First-principles data

We ran r²SCAN on ordered Mg$_{0.5}$Cd$_{0.5}$O (R-3m) and found that its mean static relative permittivity ε$_{s}$ is 14.7, its average polar phonon energy is 68 meV and its average phonon energy is 37 meV.